crystal, space group, theory, remark, result
CsPbCrCl6, P312, r2SCAN+U+rVV10, -, energy above the convex hull 86 meV atom⁻¹; density 3.29 g cm⁻³; spin-orbit-corrected formation energy per atom -1.533 eV per atom
BeEuO5Sm2, P2_1/c, DFT-r2SCAN, 4f levels left out, energy above the convex hull 0.0 meV atom⁻¹; density 8.16 g cm⁻³; net magnetic moment excluding Sm 4f moments 7 μB per formula unit
Ga4HgP4Se, R3m, DFT-r2SCAN, -, energy above the convex hull 29 meV atom⁻¹; cohesive energy 3.23 eV per atom; density 5.23 g cm⁻³; spin-orbit-corrected formation energy per atom -0.451 eV per atom
Br6K2U, P-31m, r2SCAN+rVV10, -, energy above the convex hull 49 meV atom⁻¹; cohesive energy 3.63 eV per atom; density 3.80 g cm⁻³; spin-orbit-corrected formation energy per atom -1.751 eV per atom